First-principles data

hexagonal CoMn3Sb5 [P63/mmc, No. 194] by r2SCAN+rVV10 -> ρ 7.28 g/cm3, signed distance to the hull of all other phases (positive above) 58 meV atom⁻¹, cohesion energy 3.41 eV per atom, DOS at the Fermi level 0.34 per eV per atom
monoclinic TaTi2C [P21/m, No. 11], ISPIN = 1 by r2SCAN meta-GGA -> ρ 8.22 g/cm3, cohesion energy 6.74 eV per atom, DOS at the Fermi level 0.826 per eV per atom
wurtzite-stannite Cu2HgGeS4 [Pmn21] by r2SCAN meta-GGA -> ρ 5.51 g/cm3, signed distance to the hull of all other phases (positive above) 1 meV atom⁻¹, cohesion energy 3.37 eV per atom [experiment: density 5.526 g/cm³ (wurtz-stannite, 300 K, X-ray)]
Hf2CuN [P63/mmc] by r2SCAN meta-GGA -> ρ 12.12 g/cm3, signed distance to the hull of all other phases (positive above) 181 meV atom⁻¹, cohesion energy 6.26 eV per atom, DOS at the Fermi level 0.44 per eV per atom
orthorhombic Mg2OS [Pmmn, No. 59] by r2SCAN meta-GGA -> ρ 2.90 g/cm3, signed distance to the hull of all other phases (positive above) 68 meV atom⁻¹, cohesion energy 4.56 eV per atom
RaRhCuH6 [P1] by r2SCAN meta-GGA -> ρ 5.84 g/cm3, signed distance to the hull of all other phases (positive above) 32 meV atom⁻¹, cohesion energy 3.08 eV per atom
trigonal Ge2Te3 [P-3, No. 147] by r2SCAN meta-GGA -> ρ 4.36 g/cm3, signed distance to the hull of all other phases (positive above) -6 meV atom⁻¹, cohesion energy 2.98 eV per atom
Au2Sn [Cm], no spin by r2SCAN meta-GGA -> ρ 13.11 g/cm3, cohesion energy 3.42 eV per atom, DOS at the Fermi level 0.319 per eV per atom
monoclinic Au2BiLuBa2Te6 [C2/m, No. 12] by DFT (PBEsol) -> ρ 8.203 g/cm3, mean distance to the closest neighbouring atom 2.929 Å, lattice parameter along the a axis 14.59 Å, lattice parameter b 4.437 Å, lattice constant c 11.38 Å, interaxial angle β in the conventional cell 92.34 deg
glassy Bi40O60 by r2SCAN+rVV10 (remark: a learned potential made the glass) -> mass density 8.29 g/cm3
hexagonal Zn5V3Nb2Ti2 [P-6m2, No. 187] by r2SCAN meta-GGA -> ρ 7.08 g/cm3, signed distance to the hull of all other phases (positive above) 38 meV atom⁻¹, cohesion energy 3.78 eV per atom, DOS at the Fermi level 0.84 per eV per atom
tetragonal CoLaAs2 [P4/nmm, No. 129] by DFT (PBEsol) -> ρ 7.437 g/cm3, mean distance to the closest neighbouring atom 2.623 Å, lattice parameter along the a axis 3.894 Å, lattice constant c 10.24 Å, average As-site bond length (first coordination sphere) 2.739 Å
amorphous Zr32Ta27Al26Hf15 oxide by r2SCAN+rVV10 (remark: a learned potential made the glass) -> mass density 6.496 g/cm3, modulus of elasticity 125.978 GPa, average coordination number of the cations 5.842, bond length (mean) 2.023 Å, formation energy -3.362 eV per atom
glassy As19Ga10Ge7Se55S9 by a learned potential -> mass density 4.141 g/cm3, total atom concentration 34.335 atoms/nm³, mean number of nearest neighbours per atom 2.584
melt-quenched amorphous Co72Ta12B11Fe5 by r2SCAN meta-GGA (remark: a learned potential made the glass) -> mass density 10.2 g/cm3
tetragonal CaCu2GeSe4 [I-42m, No. 121] by r2SCAN meta-GGA -> ρ 4.813 g/cm3, mean distance to the closest neighbouring atom 2.455 Å, lattice parameter along the a axis 6.150 Å, lattice constant c 10.14 Å, average nearest-neighbor distance at the 4-coordinate Ca site 2.856 Å
Li3Ti3V2Co5Ge5 [Imm2] by r2SCAN+rVV10 -> ρ 6.80 g/cm3, signed distance to the hull of all other phases (positive above) 21 meV atom⁻¹, cohesion energy 4.63 eV per atom
GaIr2O6 [P321] by r2SCAN meta-GGA -> ρ 9.95 g/cm3, signed distance to the hull of all other phases (positive above) 72 meV atom⁻¹, cohesion energy 4.94 eV per atom, DOS at the Fermi level 0.47 per eV per atom
tetragonal MgKSbTe [P4/nmm, No. 129] by r2SCAN meta-GGA -> ρ 3.84 g/cm3, signed distance to the hull of all other phases (positive above) 276 meV atom⁻¹, cohesion energy 2.46 eV per atom, DOS at the Fermi level 0.44 per eV per atom
rhombohedral CdSiF6 [R-3, No. 148] by r2SCAN meta-GGA -> ρ 4.31 g/cm3, signed distance to the hull of all other phases (positive above) -38 meV atom⁻¹, cohesion energy 4.43 eV per atom
TiS3 [P21/m] by r2SCAN+rVV10 -> ρ 3.22 g/cm3, signed distance to the hull of all other phases (positive above) -25 meV atom⁻¹, cohesion energy 4.70 eV per atom [experiment: density 3.22 g/cm³ (pycnometry)]
FeNiSi [Pnma] by r2SCAN+rVV10 -> ρ 7.00 g/cm3, signed distance to the hull of all other phases (positive above) 39 meV atom⁻¹, cohesion energy 5.25 eV per atom, DOS at the Fermi level 0.33 per eV per atom
rhombohedral strontium peroxide [R-3, No. 148] by r2SCAN meta-GGA -> ρ 3.16 g/cm3, signed distance to the hull of all other phases (positive above) 198 meV atom⁻¹, cohesion energy 4.39 eV per atom [experiment: SrO2 (tetragonal, I4/mmm): density 4.78 g/cm³ (298 K)]
trigonal VHfSe2S2 [P-3m1, No. 164], periodic 2/2 multilayer by rVV10 -> ρ 5.772 g/cm3, mean distance to the closest neighbouring atom 2.558 Å, lattice parameter along the a axis 3.577 Å, lattice constant c 11.72 Å, average bond length from Se to its 3 closest atoms 2.665 Å, average bond length from S to its 3 closest atoms 2.450 Å